AgSb2TeSe3 in R-3m, No. 166 was studied in r²SCAN+rVV10, where its second-order elastic constant C11 equals 76.6 GPa, its second-order elastic constant C12 equals 51.6 GPa, its second-order elastic constant C13 equals 43.4 GPa, its second-order elastic constant C33 equals 68.8 GPa, its second-order elastic constant C44 equals 6.7 GPa and its second-order elastic constant C14 equals 3.9 GPa.